Computed values

Ge5 Pb1 in No. 156 by LDA → unit-cell volume 145.6 Å³, number of atoms in the cell 6, volume per atom 24.27 Å³
As4 Ca1 Y5 in No. 166 by r²SCAN → unit cell volume (hexagonal axes) 855.6 Å³, number of formula units Z 3
La1 Sc1 Zn2 in No. 123 by r²SCAN+SOC → unit cell volume 88.49 Å³, number of atoms in the cell 4
Al4 Cu1 Ti2 in No. 166 by GGA-PBEsol → volume of the unit cell (hexagonal axes, Z = 3) 322.1 Å³